Simulation summary

[GGA-PBEsol] RuCr4 (I4/m, no. 87), -1% biaxial strain in the (001) plane: frequency of the lowest Γ-point optical mode (negative values denote imaginary frequencies) = 165.7 cm^-1